Calculated properties

At the r2SCAN level, AgNbO4 (silver niobium oxide) [P-1] shows a unit cell volume (12 atoms) of 151.9 Å³. According to PBE, Ta2NbN3 [P-3m1] has a unit cell volume of 131.5 Å³, a number of formula units Z of 2 and a volume per atom of 10.96 Å³. According to r2SCAN, Ga2AlP3 (gallium aluminum phosphide) [P3m1] has a volume of the conventional unit cell (Z = 1) of 123.4 Å³. According to MACE-MPA-0 (machine-learned potential), CeNiAlGa3 intermetallic [Cmcm] has a volume of the conventional unit cell of 421.9 Å³, a number of atoms in the cell of 24 and a volume per atom of 17.58 Å³. According to HSE06, Ge4Se3S [Pmn21] has a cell volume V of 365.3 Å³ and a number of atoms in the cell of 16. At the PET-OMAD-S (machine-learned potential) level, zirconium diselenide [Pca21] shows a unit-cell volume of 269.4 Å³ and a number of formula units Z of 4. According to r2SCAN+rVV10, C11H15ClN2O3S [P-1] has a unit cell volume (66 atoms) of 620.4 Å³. At the r2SCAN level, MgLa2GeO6 [R-3] shows a unit cell volume (hexagonal axes) of 351.6 Å³ and a number of atoms in the cell of 30. At the LAK level, Ga3AlSb4 (gallium aluminum antimonide) [Cm] shows a volume of the unit cell (16 atoms) of 491.9 Å³. According to AM05, Ba2SrCa intermetallic [P4mm] has a unit-cell volume (4 atoms) of 200.6 Å³. At the CHGNet 0.3.0 (machine-learned potential) level, Ba3Zn2O5 (barium zinc oxide) [Immm] shows a cell volume V (20 atoms) of 348.0 Å³. At the SevenNet-l3i5 (machine-learned potential) level, AIS [R-3m] shows a volume of the conventional unit cell (hexagonal axes) of 244.2 Å³ and a number of atoms in the cell of 12. At the r2SCAN level, YSc2InN4 (yttrium scandium indium nitride) [I-4m2] shows a conventional cell volume of 202.0 Å³ and a number of atoms in the cell of 16. According to r2SCAN, C54 titanium disilicide has a unit-cell volume (Z = 8) of 335.2 Å³ and a volume per atom of 13.97 Å³. At the LDA level, Ge7Sn [Cm] shows a cell volume V of 385.5 Å³ and a number of formula units Z of 2. According to r2SCAN, ThGe (thorium germanide) [P63/mmc] has a conventional cell volume (4 atoms) of 111.7 Å³.